LiZn(CO3)(OH) [Pmn21], Mg on Li's site / r²SCAN with HSE06 band edges (remark: further charges may be stable) / unpaired electron number in the q = +1 state 0.00 / unpaired electron number in the q = 0 state 1
PtNa<sub>2</sub>Se<sub>2</sub> [#36], bromine substituting for selenium, site 4a: 0 0.22 0.5 / r²SCAN with HSE06 band edges / unpaired electron number in the q = +1 state 0.00 / unpaired electron number in the q = 0 state 1 / unpaired electron number in the q = -1 state 0.00
InF<sub>3</sub> [#167], hafnium substituting for indium / r²SCAN with HSE06 band edges (remark: further charges may be stable) / unpaired electron number in the q = +1 state 0.00 / unpaired electron number in the q = 0 state 1
orthorhombic Pd(IO<sub>3</sub>)<sub>2</sub> [Pbca], chlorine substituting for oxygen, Wyckoff position 8c at (0.12, 0.68, 0.61) / r²SCAN+rVV10 with HSE06 band edges / unpaired electron number in the q = +1 state 0.00 / unpaired electron number in the q = 0 state 1 / unpaired electron number in the q = -1 state 0.00
ZnY<sub>2</sub>S<sub>4</sub> [#62], vacancy on the yttrium sublattice, Wyckoff 4c, x = 0.23, y = 0.25, z = 0.49 / r²SCAN with HSE06 band edges / unpaired electron number in the q = +3 state 0.00 / unpaired electron number in the q = +1 state 0.00 / unpaired electron number in the q = -2 state 1 / unpaired electron number in the q = -3 state 0.00
Zn<sub>2</sub>As<sub>2</sub>O<sub>7</sub> [#15], vacancy on the arsenic sublattice, frac. coords [0.1, 0.0, 0.31], Wyckoff symbol 8f / r²SCAN with HSE06 band edges / unpaired electron number in the q = +3 state 0.00 / unpaired electron number in the q = +2 state 1 / unpaired electron number in the q = +1 state 0.00 / unpaired electron number in the q = -1 state 2 / unpaired electron number in the q = -2 state 1 / unpaired electron number in the q = -3 state 0.00
bridgmanite (MgSiO3) [Pnma], Al on Si's site / r²SCAN with HSE06 band edges (remark: further charges may be stable) / unpaired electron number in the q = 0 state 1 / unpaired electron number in the q = -1 state 0.00
NbOF<sub>3</sub> [#63], vacancy on the fluorine sublattice, at (x, y, z) = (0.22, 0.29, 0.25), Wyckoff 8g / r²SCAN+rVV10 with HSE06 band edges (remark: further charges may be stable) / unpaired electron number in the q = +1 state 0.00 / unpaired electron number in the q = 0 state 1
Ag<sub>2</sub>BeSiSe<sub>4</sub> [I-4], phosphorus incorporated on the silicon sublattice (P<sub>Si</sub>) / r²SCAN with HSE06 band edges / unpaired electron number in the q = +1 state 0.00 / unpaired electron number in the q = 0 state 1 / unpaired electron number in the q = -1 state 0.00
L-SbOF [#62], nitrogen substituting for oxygen / r²SCAN+rVV10 with HSE06 band edges / unpaired electron number in the q = +3 state 0.00 / unpaired electron number in the q = 0 state 1 / unpaired electron number in the q = -1 state 0.00
columbite-type V<sub>2</sub>MgO<sub>6</sub>, chlorine substituting for oxygen, Wyckoff 8d, x = 0.1, y = 0.4, z = 0.05 / r²SCAN with HSE06 band edges (remark: further charges may be stable) / unpaired electron number in the q = +1 state 0.00 / unpaired electron number in the q = 0 state 1
TaMg<sub>2</sub>N<sub>3</sub> [#12], nitrogen self-interstitial / r²SCAN with HSE06 band edges / unpaired electron number in the q = +5 state 0.00 / unpaired electron number in the q = +3 state 0.00 / unpaired electron number in the q = +2 state 1 / unpaired electron number in the q = +1 state 2 / unpaired electron number in the q = -1 state 0.00
ZrSi<sub>2</sub>O<sub>6</sub> [#15], aluminum substituting for zirconium / r²SCAN with HSE06 band edges / unpaired electron number in the q = 0 state 1 / unpaired electron number in the q = -1 state 0.00
K3AlP2 [P-1], interstitial Al / r²SCAN+rVV10 with HSE06 band edges / unpaired electron number in the q = +2 state 1 / unpaired electron number in the q = +1 state 0.00
LaV<sub>2</sub>O<sub>9</sub>I [#57], molybdenum substituting for vanadium, 4d site at (0.18, 0.77, 0.25) / r²SCAN with HSE06 band edges (remark: further charges may be stable) / unpaired electron number in the q = +1 state 0.00 / unpaired electron number in the q = 0 state 1
CaAlSiO4F [C2/c], N on O's site, site 8f at 0.1 0.21 0.61 / r²SCAN with HSE06 band edges / unpaired electron number in the q = +2 state 1 / unpaired electron number in the q = +1 state 0.00 / unpaired electron number in the q = 0 state 1 / unpaired electron number in the q = -1 state 0.00
Ga<sub>4</sub>CdAs<sub>4</sub>S [#160], vacancy on the arsenic sublattice, site 3a: 0 0 0.05 / r²SCAN with HSE06 band edges (remark: further charges may be stable) / unpaired electron number in the q = +3 state 0.00 / unpaired electron number in the q = +1 state 0.00 / unpaired electron number in the q = 0 state 1 / unpaired electron number in the q = -1 state 0.00
CaAl2Si2-type BaMg2As2 [P-3m1], Mg vacancy / r²SCAN+rVV10 with HSE06 band edges / unpaired electron number in the q = -1 state 1 / unpaired electron number in the q = -2 state 0.00
Sr<sub>2</sub>TiO<sub>9</sub>P<sub>2</sub> [#9], vacancy on the strontium sublattice, site 4a: -0.0 0.04 -0.0 / r²SCAN with HSE06 band edges / unpaired electron number in the q = +1 state 1 / unpaired electron number in the q = -1 state 1 / unpaired electron number in the q = -2 state 0.00
breyite (CaSiO<sub>3</sub>) [#2], oxygen self-interstitial / r²SCAN with HSE06 band edges / unpaired electron number in the q = +2 state 0.00 / unpaired electron number in the q = +1 state 1 / unpaired electron number in the q = 0 state 0.00 / unpaired electron number in the q = -1 state 1 / unpaired electron number in the q = -2 state 0.00
AlInCu<sub>2</sub>Te<sub>4</sub> [#82], silicon substituting for aluminum / r²SCAN+rVV10 with HSE06 band edges / unpaired electron number in the q = +1 state 0.00 / unpaired electron number in the q = 0 state 1 / unpaired electron number in the q = -1 state 0.00
SiS2 [P21/c], P on Si's site / r²SCAN+rVV10 with HSE06 band edges / unpaired electron number in the q = +1 state 0.00 / unpaired electron number in the q = 0 state 1 / unpaired electron number in the q = -1 state 0.00
Zn<sub>4</sub>TeSe<sub>3</sub> [#160], tellurium-on-zinc antisite, site 3a: 0 0 0.49 / r²SCAN+rVV10 with HSE06 band edges (remark: further charges may be stable) / unpaired electron number in the q = +1 state 1 / unpaired electron number in the q = 0 state 0.00 / unpaired electron number in the q = -1 state 1 / unpaired electron number in the q = -2 state 0.00
Ca5Al2P6 [Pbam], Se on P's site, site 4h at 0.16 0.1 0.5 / r²SCAN with HSE06 band edges / unpaired electron number in the q = +1 state 0.00 / unpaired electron number in the q = 0 state 1 / unpaired electron number in the q = -1 state 0.00
WV<sub>2</sub>O<sub>8</sub> [#8], vacancy on the oxygen sublattice, site 2a: 0.0 0 0.62 / r²SCAN with HSE06 band edges (remark: further charges may be stable) / unpaired electron number in the q = +2 state 0.00 / unpaired electron number in the q = +1 state 1
ZnLaPO [#129], nickel substituting for zinc / r²SCAN with HSE06 band edges (remark: further charges may be stable) / unpaired electron number in the q = 0 state 2 / unpaired electron number in the q = -1 state 1 / unpaired electron number in the q = -2 state 0.00
pyrochlore Hf<sub>2</sub>La<sub>2</sub>O<sub>7</sub>, nitrogen substituting for oxygen, site 8a: 0.12 0.12 0.12 / r²SCAN with HSE06 band edges / unpaired electron number in the q = +3 state 0.00 / unpaired electron number in the q = +2 state 1 / unpaired electron number in the q = +1 state 0.00 / unpaired electron number in the q = 0 state 1 / unpaired electron number in the q = -1 state 0.00
HgMg<sub>2</sub>Se<sub>3</sub> [#9], manganese substituting for magnesium, site 4a: 0 0.08 0 / r²SCAN+rVV10 with HSE06 band edges / unpaired electron number in the q = +2 state 3 / unpaired electron number in the q = 0 state 5
Au<sub>2</sub>CaO<sub>4</sub> [#88], chlorine substituting for oxygen / r²SCAN with HSE06 band edges / unpaired electron number in the q = +1 state 0.00 / unpaired electron number in the q = 0 state 1 / unpaired electron number in the q = -1 state 2
zincblende HgS, nitrogen substituting for sulfur / r²SCAN+rVV10 with HSE06 band edges / unpaired electron number in the q = +3 state 2 / unpaired electron number in the q = +2 state 1
Ga<sub>2</sub>Si<sub>2</sub>O<sub>7</sub> [#14], vacancy on the gallium sublattice / r²SCAN with HSE06 band edges / unpaired electron number in the q = +2 state 1 / unpaired electron number in the q = +1 state 0.00 / unpaired electron number in the q = -2 state 1 / unpaired electron number in the q = -3 state 0.00
27R-SiC, vacancy on the silicon sublattice, site 3a: 0 0 0.44 / r²SCAN with HSE06 band edges / unpaired electron number in the q = +2 state 0.00 / unpaired electron number in the q = +1 state 1 / unpaired electron number in the q = -1 state 3 / unpaired electron number in the q = -2 state 2